DFT results

Crystal  Functional  Calculated minimum vertical band gap in the presence of SOC [eV]
alpha-Cd3TeO6  r2SCAN meta-GGA  1.37